Simulation summary

Calculations on Ag₂BaTe₄Tl in I4mm with r²SCAN+rVV10, harmonic yield a 1D u_rms(Te) at 298 K (r2SCAN+rVV10) of 0.1293 Å.